Simulation summary

According to PET-OMAD-S (machine-learned potential), Hf2Si (I4/mcm) has a unit cell volume of 218.7 Å³ and a number of formula units Z of 4.
According to r2SCANh, Ag1 As1 K2 (Cmcm, #63) has a cell volume (Z = 4) of 476.5 Å³ and a volume per atom of 29.78 Å³.
According to PET-OMat-S (machine-learned potential), Al1 C4 Si1 Zr6 (P6̄m2, #187) has a unit cell volume (12 atoms) of 187.5 Å³.
At the DFT (PBEsol) level, Cu1 In1 Pd2 (P4/mmm, #123) shows a cell volume V (Z = 1) of 59.83 Å³ and a volume per atom of 14.96 Å³.
At the r2SCAN meta-GGA level, Na1 Pb1 S3 Sc1 (Imm2, #44) shows a conventional cell volume of 271.1 Å³, a number of atoms in the cell of 12 and a volume per atom of 22.59 Å³.
According to optB88-vdW, Ag1 As2 Ga3 S2 (P4̄m2, #115) has a unit cell volume of 187.0 Å³ and a number of atoms in the cell of 8.
At the r2SCAN meta-GGA level, As1 Li1 Rh1 (P4/nmm, #129) shows a unit cell volume of 96.24 Å³ and a number of formula units Z of 2.
According to r2SCAN meta-GGA, Ca2 Ga1 Si2 (C2/m, #12) has a unit cell volume (Z = 4) of 448.0 Å³.
At the WC level, CdLa3O (Pm-3m) shows a unit cell volume (5 atoms) of 126.4 Å³ and a volume per atom of 25.27 Å³.
At the DFT-LDA level, wurtzite ZnTe (P63mc) shows a conventional cell volume of 106.7 Å³ and a number of atoms in the cell of 4.
At the WC level, Al1 K1 Se2 (C2, #5) shows a unit cell volume (16 atoms) of 544.2 Å³.
At the r2SCAN meta-GGA level, O3 Sc1 V1 (R3̄, #148) shows a volume of the unit cell (hexagonal axes) of 326.1 Å³ and a number of atoms in the cell of 30.